DFT results

| compound | symmetry | functional | E_f [eV per atom] |
|---|---|---|---|
| orthorhombic Ag₅Au₆Ga | Cmmm | r2SCAN meta-GGA | -0.1 |